Within LDA, PbCd4Te4Se (Imm2, orthorhombic) (remark: doubtful: the cell and its end members may not have kept one structure) is found to have an energy of mixing from PbCd4Te5 and PbCd4Se5 in the Imm2 structure of -0.648 meV/atom.